Formula, Symmetry, Functional, VB-edge spin splitting Δv from r2SCAN [meV], Linear spin-splitting coefficient at the valence band maximum (r2SCAN) [eV Å], Rashba-like share of the spin pattern at the top of the valence band (r2SCAN meta-GGA) [%], Spin splitting at the bottom of the conduction band with the r2SCAN meta-GGA [meV], CBM k-linear spin-splitting strength (r2SCAN+SOC) [eV Å]
Cs₂Ca₂BiSb, "P4mm, tetragonal", r²SCAN with spin-orbit coupling, 0.000, 0.00, 0.00, 0.000, 0.04